First-principles data

- CoCu2Ga (space group P4/mmm): DFT (r2SCAN) distance to the convex hull 53 meV per atom, cohesive energy 3.89 eV per atom, total density of states (TDOS) at E_F 0.23 per eV per atom, band-structure Sommerfeld coefficient γ_band 2.20 mJ/(mol K²), density 8.83 g/cm³
- CoIn3Pd4 (space group P2/m): PBEsol+DMFT electronic specific-heat coefficient γ 61.232 mJ/(mol K²)
- Cu2Ge2Np (space group I4/mmm): DFT (r2SCAN) distance to the convex hull 0.0 meV per atom, cohesive energy 4.43 eV per atom, total density of states (TDOS) at E_F 0.26 per eV per atom, band-structure Sommerfeld coefficient γ_band 3.05 mJ/(mol K²), density 9.85 g/cm³, ΔH_f (incl. SOC) -0.426 eV per atom
- Al2Cu2Se3Te (space group C2): DFT (r2SCAN) vibrational contribution to the entropy at 50 K 36.8 J/(mol K), vibrational contribution to the entropy at 100 K 101.6 J/(mol K), vibrational contribution to the entropy at 200 K 204.0 J/(mol K), vibrational contribution to the entropy at 298 K 275.2 J/(mol K), vibrational contribution to the entropy at 600 K 408.8 J/(mol K), vibrational contribution to the entropy at 1000 K 509.6 J/(mol K)
- Co2NiTe4 (space group C2/m): DFT (r2SCAN) distance to the convex hull 59 meV per atom, cohesive energy 3.43 eV per atom, total density of states (TDOS) at E_F 0.36 per eV per atom, band-structure Sommerfeld coefficient γ_band 6.02 mJ/(mol K²), density 8.09 g/cm³, ΔH_f (incl. SOC) -0.114 eV per atom
- Mn4ZnInN2 (space group P-6m2): DFT (r2SCAN) distance to the convex hull 50 meV per atom, cohesive energy 3.64 eV per atom, total density of states (TDOS) at E_F 0.32 per eV per atom, band-structure Sommerfeld coefficient γ_band 6.00 mJ/(mol K²), density 6.68 g/cm³
- O9Ta2Zn4 (space group P-3c1), element: Zn: r2SCAN, harmonic, at constant volume constant-volume heat capacity at 298 K (r2SCAN, harmonic approximation) 294 J/(mol K)
- O5Sc2V (space group P1): r2SCAN+U isochoric molar heat capacity at 50 K 12.8 J/(mol K), isochoric molar heat capacity at 100 K 49.6 J/(mol K), isochoric molar heat capacity at 200 K 113.6 J/(mol K), isochoric molar heat capacity at 298 K 148.0 J/(mol K), isochoric molar heat capacity at 600 K 183.2 J/(mol K), isochoric molar heat capacity at 1000 K 193.6 J/(mol K)
- HfZrBiAs (space group P-6m2): DFT (r2SCAN) distance to the convex hull 0.0 meV per atom, cohesive energy 5.15 eV per atom, total density of states (TDOS) at E_F 0.26 per eV per atom, band-structure Sommerfeld coefficient γ_band 2.44 mJ/(mol K²), density 10.09 g/cm³, ΔH_f (incl. SOC) -0.840 eV per atom
- Cu5Ga3La2 (space group Ibam): DFT (r2SCAN) distance to the convex hull 50 meV per atom, cohesive energy 3.95 eV per atom, total density of states (TDOS) at E_F 0.72 per eV per atom, band-structure Sommerfeld coefficient γ_band 17.0 mJ/(mol K²), density 7.42 g/cm³
- Ni3Sn4 alloyed with Fe at 1 of 9 Ni positions: DFT (r2SCAN) relative volume change upon formation from the pure elements -11.8 %, formation energy -0.199 eV/atom, energy above the convex hull of competing phases 0.020 eV/atom
- NbSe7TeW3 (space group P3m1): PBEsol+DMFT electronic specific-heat coefficient γ 8.24 mJ/(mol K²)
- Bi13O20 (space group I23): DFT (r2SCAN) vibrational contribution to the entropy at 50 K 155 J/(mol K), vibrational contribution to the entropy at 100 K 376 J/(mol K), vibrational contribution to the entropy at 200 K 733 J/(mol K), vibrational contribution to the entropy at 298 K 997 J/(mol K), vibrational contribution to the entropy at 600 K 1525 J/(mol K), vibrational contribution to the entropy at 1000 K 1934 J/(mol K)
- GaNb2 (space group I4/mcm): DFT (r2SCAN) distance to the convex hull 39 meV per atom, cohesive energy 5.57 eV per atom, total density of states (TDOS) at E_F 0.54 per eV per atom, band-structure Sommerfeld coefficient γ_band 3.81 mJ/(mol K²), density 8.30 g/cm³
- Ca2PdSn6 (space group Amm2): DFT (r2SCAN) distance to the convex hull 50 meV per atom, cohesive energy 3.53 eV per atom, total density of states (TDOS) at E_F 0.38 per eV per atom, band-structure Sommerfeld coefficient γ_band 8.10 mJ/(mol K²), density 6.14 g/cm³, ΔH_f (incl. SOC) -0.438 eV per atom
- Ag2AuMg (space group I-4m2): DFT (r2SCAN) distance to the convex hull 41 meV per atom, cohesive energy 2.98 eV per atom, total density of states (TDOS) at E_F 0.27 per eV per atom, band-structure Sommerfeld coefficient γ_band 2.52 mJ/(mol K²), density 10.45 g/cm³, ΔH_f (incl. SOC) -0.267 eV per atom
- NiPt2Sc (space group P4/mmm): DFT (r2SCAN) distance to the convex hull 0.0 meV per atom, cohesive energy 5.95 eV per atom, total density of states (TDOS) at E_F 0.51 per eV per atom, band-structure Sommerfeld coefficient γ_band 4.84 mJ/(mol K²), density 13.9 g/cm³, ΔH_f (incl. SOC) -0.917 eV per atom
- CuMg2Pt3 (space group Cmmm): DFT (r2SCAN) distance to the convex hull 0.0 meV per atom, cohesive energy 4.75 eV per atom, total density of states (TDOS) at E_F 0.28 per eV per atom, band-structure Sommerfeld coefficient γ_band 3.96 mJ/(mol K²), density 13.13 g/cm³, ΔH_f (incl. SOC) -0.662 eV per atom
- Al2CMn2Y (space group P4/mmm): PBEsol+DMFT electronic specific-heat coefficient γ 33.252 mJ/(mol K²)
- O3Pb2 (space group R-3): r2SCAN+rVV10 isochoric molar heat capacity at 50 K 32.5 J/(mol K), isochoric molar heat capacity at 100 K 59.0 J/(mol K), isochoric molar heat capacity at 200 K 91.5 J/(mol K), isochoric molar heat capacity at 298 K 106.5 J/(mol K), isochoric molar heat capacity at 600 K 119.5 J/(mol K), isochoric molar heat capacity at 1000 K 123.0 J/(mol K); vs expt.: O3Pb2 (P21/c): heat capacity = 107.7 J/(mol K) (298.15 K)
- AsNbP (space group C2/m): DFT-PBEsol lowest zone-centre optic mode frequency (negative when imaginary) 141.3 cm-1, orientation-averaged linear thermal expansion coefficient α_L(300 K) 6.258 10⁻⁶/K, overall Grueneisen parameter (T = 300 K) 1.261, constant-pressure heat capacity at 300 K 67.29 J/(mol K), S at 298.15 K 74.37 J/(mol K)
- Mg2Pt (space group I4/mcm): r2SCAN, harmonic, at constant volume constant-volume heat capacity at 298 K (r2SCAN, harmonic approximation) 69.3 J/(mol K)
- La6P2RhS3 (space group C2/m): r2SCAN+rVV10 distance to the convex hull 56 meV per atom, cohesive energy 5.91 eV per atom, total density of states (TDOS) at E_F 0.43 per eV per atom, band-structure Sommerfeld coefficient γ_band 12.1 mJ/(mol K²), density 5.75 g/cm³
- Mn3PSe8 (space group R-3m): r2SCAN+rVV10 isochoric molar heat capacity at 50 K 77 J/(mol K), isochoric molar heat capacity at 100 K 181 J/(mol K), isochoric molar heat capacity at 200 K 258 J/(mol K), isochoric molar heat capacity at 298 K 280 J/(mol K), isochoric molar heat capacity at 600 K 294 J/(mol K), isochoric molar heat capacity at 1000 K 298 J/(mol K)